r2SCAN predicts that CaYO4B (R32) has a net magnetization of 0.00 μ_B/atom.